formula; space group; case; method; defect donor level below the conduction band edge [eV]; acceptor transition level relative to the valence band maximum [eV]; ionization energy of the deepest defect level, measured from the nearer band edge [eV]
Ag3AsS4; Pmn21, #31; Mn-for-As substitution (MnAs); r2SCAN, against HSE06's band edges; 1.27; 1.15; 0.41